Calculated properties

- wurtzite-kesterite ZnAg2SiS4, Fe replacing Zn: r2SCAN with HSE06 band edges zero phonon line (electron capture at charge +1) 2.11 eV, relaxation energy (electron capture at charge +1) 0.17 eV, mean phonon energy (electron capture at charge +1) 50 meV, lower bound on the Huang Rhys factor (electron capture at charge +1) 3.5, classical barrier to nonradiative capture (electron capture at charge +1) 5.36 eV, emission peak if radiative (electron capture at charge +1) 1.94 eV
- rhombohedral BiI3 (#148), Mg replacing Bi: r2SCAN+rVV10 with HSE06 band edges (remark: further charges may be stable) zero phonon line (electron capture at charge 0) 2.34 eV, relaxation energy (electron capture at charge 0) 0.97 eV, mean phonon energy (electron capture at charge 0) 14 meV, lower bound on the Huang Rhys factor (electron capture at charge 0) 69.9, classical barrier to nonradiative capture (electron capture at charge 0) 0.48 eV, emission peak if radiative (electron capture at charge 0) 1.37 eV
- KZn2BO3Cl2 (#155), Be replacing B: r2SCAN with HSE06 band edges (remark: further charges may be stable) zero phonon line (electron capture at charge 0) 3.50 eV, relaxation energy (electron capture at charge 0) 0.96 eV, mean phonon energy (electron capture at charge 0) 76 meV, classical barrier to nonradiative capture (electron capture at charge 0) 1.67 eV, emission peak if radiative (electron capture at charge 0) 2.54 eV, emission width at 300 K (electron capture at charge 0) 0.67 eV
- β-Si3N4, Ir replacing Si: r2SCAN with HSE06 band edges zero phonon line (hole capture at charge -1) 2.91 eV, relaxation energy (hole capture at charge -1) 0.70 eV, mean phonon energy (hole capture at charge -1) 97 meV, lower bound on the Huang Rhys factor (hole capture at charge -1) 7.2, classical barrier to nonradiative capture (hole capture at charge -1) 1.76 eV, emission peak if radiative (hole capture at charge -1) 2.21 eV
- cuprite (Cu2O), interstitial H atom: HSE06 zero phonon line (hole capture at charge -1) 1.62 eV, relaxation energy (hole capture at charge -1) 0.36 eV, mean phonon energy (hole capture at charge -1) 35 meV, classical barrier to nonradiative capture (hole capture at charge -1) 1.08 eV, emission peak if radiative (hole capture at charge -1) 1.26 eV, emission width at 300 K (hole capture at charge -1) 0.35 eV
- celestite (SrSO4), Cl replacing O, 4c (0.2, 0.25, 0.54): r2SCAN with HSE06 band edges zero phonon line (electron capture at charge 0) 4.18 eV, relaxation energy (electron capture at charge 0) 2.15 eV, mean phonon energy (electron capture at charge 0) 66 meV, lower bound on the Huang Rhys factor (electron capture at charge 0) 32.8, classical barrier to nonradiative capture (electron capture at charge 0) 0.48 eV, emission peak if radiative (electron capture at charge 0) 2.02 eV
- Sc2KF7 (#65), F self-interstitial: r2SCAN with HSE06 band edges zero phonon line (electron capture at charge 0) 6.20 eV, relaxation energy (electron capture at charge 0) 2.69 eV, emission peak if radiative (electron capture at charge 0) 3.50 eV, emission width at 300 K (electron capture at charge 0) 1.03 eV